DFT results

At the r²SCAN+rVV10 level, Pt3Au in R-3m shows a magnetic moment per formula unit of 0.00 μB. At the GGA-PBE level, Ba1 Eu1 Gd2 O5 in #63 shows a magnetic moment of 7.04 μB/formula unit. According to HSE, ZrCuSiAs-type LaZnAsO has a net magnetic moment of 0.00 μB/formula unit. According to HSEsol, Be1 La2 O4 in #62 has a total magnetic moment of 0.00 μB/formula unit. According to r²SCAN+rVV10, S7 Sn3 Te1 V1 in #156 (remark: another spin order may be lower) has a net magnetic moment per formula unit of 1.09 μB. According to r²SCAN+rVV10, CdPb2Bi2 in I4/mmm has a total spin moment of 0.00 μB/formula unit. According to r²SCAN+rVV10, Bi2 O2 Pd2 Te1 in #107 has a net moment of 0.00 μB per formula unit. At the r²SCAN+rVV10 level, Rb3 S4 Ta1 in #217 shows a total spin moment per formula unit of 0.00 μB. According to r²SCAN, Au3 Cd1 Mn1 in #11 (remark: another spin order may be lower) has a net moment of 4.36 μB per formula unit. At the r²SCAN level, Ga1 Ir1 Mg1 in #43 shows a total magnetic moment of 0.00 μB per formula unit. At the r²SCAN level, Mn2 Na1 O6 Pr1 in #65 (remark: 4f moments left out) shows a total magnetic moment of 0.00 μB per formula unit. At the HSE level, Pt1 Sn1 U1 in #189 (remark: other calculations of this phase find no net moment) shows a net moment of 3.11 μB per formula unit. At the r²SCAN level, macedonite (lead(II) titanate) shows a magnetic moment per formula unit of 0.00 μB. According to r²SCAN, Mg3 O5 Zn2 in #36 has a net moment per formula unit of 0.00 μB. At the HISS level, Co1 Cu2 S4 Si1 in #121 (remark: not the ground state) shows a net moment of 3.00 μB/formula unit. According to r²SCAN, Hf6N2Te in C2221 has a net magnetic moment of 0.00 μB/formula unit. According to GGA-PBE, Cd1 Ir1 O3 in #63 (remark: another spin order may be lower) has a total magnetic moment of 0.71 μB/formula unit. At the GGA-PBEsol level, Al2 Ir1 Ti1 in #139 (remark: another spin order may be lower) shows a net moment per formula unit of 1.31 μB. According to LDA, rhodochrosite (manganous carbonate) in #167 has a total spin moment of 0.00 μB per formula unit. According to r²SCAN, In1 Sc2 Se1 in #129 has a magnetic moment of 0.00 μB/formula unit. According to WC, Co3 Nb2 Ru1 Ti2 in #69 (remark: another spin order may be lower) has a net magnetic moment of 4.11 μB per formula unit. At the r²SCAN level, C7 Ge2 Zr8 in #166 shows a total spin moment of 0.00 μB/formula unit. At the r²SCAN+rVV10 level, Al4 Ge2 Ni1 Sc2 in #139 shows a net moment of 0.00 μB/formula unit. According to r²SCAN+rVV10, Ba2 Bi1 in #129 has a magnetic moment of 0.00 μB/formula unit.